DFT results

C12H8Ag2N4 in C2/c by r2SCAN + spin-orbit coupling → valence spin splitting 0.00 meV, valence spin splitting coefficient α 0.00 eV Å, conduction spin splitting 0.00 meV, conduction spin splitting coefficient α 0.00 eV Å